Computed values

[r²SCAN+D3(BJ)] BiSbSe2Te (P21/m), at 3 GPa: lowest Γ-point phonon frequency excluding acoustic modes (imaginary reported as negative) = 41.20 1/cm
[r²SCAN] hexagonal Zn3Ni2Hf (#191): imaginary part of the interband dielectric function at 3 eV = 14, imaginary part of the interband dielectric function at 5 eV = 6.8